First-principles data

When Pt$_{2}$IrLa$_{6}$Br$_{3}$ in No. 12 is calculated with r2SCAN+rVV10, the occupation n_5d per La atom is 2.0, the mean energy of the filled lanthanum 5d states measured from the Fermi level is -2.58 eV, the occupation n_4f per La atom is 0.2, the mean energy of the filled lanthanum 4f states measured from the Fermi level is -2.77 eV, the occupation n_5d per Ir atom is 7.9 and the mean energy of the filled iridium 5d states measured from the Fermi level is -3.07 eV.

We ran r2SCAN+rVV10 on P63/mmc La(0001) on I-42d CuInTe2(103) and found that its shortest nearest-neighbour distance across the interface is 3.09 Å and its dipole-induced potential shift at the interface is -1.20 eV.

We ran r2SCAN+rVV10 on Au(111) deposited on Pt$_{2}$Si(101), lattice match 2 and found that its work of separation is 2.21 J/m², its shortest nearest-neighbour distance across the interface is 2.64 Å and its ΔΦ (Au relative to Pt$_{2}$Si) is 0.189 eV.

We ran r2SCAN+U+rVV10 shifted to the HSE06 gap on SnCo$_{2}$RbCl$_{8}$ in No. 148 and found that its calculated absorption onset energy minus bandgap is 1.52 eV, its energy at which direct absorption first reaches 10 per micrometre is 2.81 eV, its optical absorption coefficient for vertical transitions at a wavelength of 589 nm is 0.00 per μm and its η$_{max}$ of an ideal 0.5 μm thick solar cell (direct transitions only) is 3.6 %.